First-principles data

r²SCAN gives Mn₆TbGe₆ (space group P6/mmm) a mass per unit volume of 8.09 g/cc, a decomposition energy ΔE_d (compound minus competing phases) of 38 meV/atom and a density of states at the Fermi energy of 0.26 per eV per atom.
r²SCAN predicts that Zn₂Rh₃Mo (space group P4/mmm) has a modulus of rigidity of 94.9 GPa, a Young's modulus of elasticity of 249 GPa, a lateral contraction ratio ν of 0.31, a mass per unit volume of 10.8 g/cc, a K of 221 GPa and a universal elastic anisotropy (A_U) of 1.3.
r²SCAN predicts that AgZnF3 (space group R-3c) has a distance to the convex hull of 0.0 meV/atom, an atomization energy per atom of 3.42 eV per atom and a mass per unit volume of 6.16 g/cc.
HSE06 + spin-orbit coupling predicts that holes in Sr2MgGe2O7 (space group P-421m) (remark: The holes are so heavy that they may hop rather than move in bands, which the calculation assumes) has a thermoelectric power at 900 K and a carrier density of 1e+18 cm⁻³ of 897 μV/K, a thermoelectric power at 900 K and a carrier density of 1e+19 cm⁻³ of 699 μV/K, a thermoelectric power at 900 K and a carrier density of 1e+20 cm⁻³ of 500 μV/K and a thermoelectric power at 900 K and a carrier density of 1e+21 cm⁻³ of 301 μV/K.
HSE06 predicts that Nb₂O₂F₃ (space group C2/c) has a high-frequency dielectric constant of 5.54, an index of refraction (n) of 2.35, a birefringence of 0.640, a normal-incidence reflectance below the band gap of 0.163 and a clamped-ion polarisability of 13.0 Å³ per formula unit.
r²SCAN gives MgSc₂Ca (space group P4mm) a density of electronic states at ε_F of 0.80 per eV per atom.
HSE06 gives Fe4O(PO4)2 (space group P21/c) a calculated band gap of 3.18 eV.
r²SCAN gives Sn₂AlPd₆ (space group P6̄2m) an imaginary part of the interband dielectric function at 0.5 eV of 65, an imaginary part of the interband dielectric function at 0.75 eV of 17, an imaginary part of the interband dielectric function at 1 eV of 12, an imaginary part of the interband dielectric function at 1.25 eV of 9.6, an imaginary part of the interband dielectric function at 1.5 eV of 11 and an imaginary part of the interband dielectric function at 2 eV of 22.
r2SCAN+rVV10 predicts that Cs2DyCl5 (space group Pnma) has a valence-band separation E_v1 − E_v2 of 0.00 eV.
r2SCAN+U gives VLi₂F₅ (space group C2/c) a 11 component of the elastic stiffness tensor in Voigt notation of 72.8 GPa, a 12 component of the elastic stiffness tensor in Voigt notation of 39.5 GPa, a 13 component of the elastic stiffness tensor in Voigt notation of 38.6 GPa, a 22 component of the elastic stiffness tensor in Voigt notation of 115 GPa, a 23 component of the elastic stiffness tensor in Voigt notation of 44.9 GPa and a 33 component of the elastic stiffness tensor in Voigt notation of 127 GPa.
r²SCAN gives Ga₆TiSc (space group P4/mmm) a modulus of rigidity of 32.0 GPa, a Young's modulus of elasticity of 86.3 GPa, a lateral contraction ratio ν of 0.35, a mass per unit volume of 6.59 g/cc, a K of 94.3 GPa and a universal elastic anisotropy (A_U) of 0.31.
r²SCAN predicts that NiRhZnGa (space group F-43m) has a density of electronic states at ε_F of 0.51 per eV per atom.
r2SCAN+rVV10 predicts that AcCe₂Rb₃Se₆ (space group C2/m) has a 5f orbital population per Ac atom (occupied states) of 0.4, an occupied Ac 5f band center relative to the valence band maximum of -2.31 eV, a 4p orbital population per Se atom (occupied states) of 4.8 and an occupied Se 4p band center relative to the valence band maximum of -2.50 eV.
r2SCAN+U gives NaMnF3 (space group Pnma) a F_vib(50 K) of 42 meV/atom, a F_vib(100 K) of 39 meV/atom, a F_vib(200 K) of 25 meV/atom, a F_vib(298 K) of 0.0 meV/atom, a F_vib(600 K) of -115 meV/atom and a F_vib(1000 K) of -325 meV/atom.
PBEsol gives Cr2GaC (space group R3m) a density of states within about 0.2 eV of the Fermi energy of 0.715 states/eV per atom, an average Fermi velocity of 2.854 10⁵ m/s, a G_Hill of 139.6 GPa, an isotropic Young's modulus in the Voigt–Reuss–Hill (VRH) scheme of 342.2 GPa, a single-crystal elastic constant C11 of 387.6 GPa and a single-crystal elastic constant C12 of 97.75 GPa.
HSE06 + spin-orbit coupling predicts that ordered Ge₀.₄₃₇₅Si₀.₅₆₂₅ (space group P1) has a S (undoped, 600 K) of 4 μV/K and a S (undoped, 900 K) of 22 μV/K.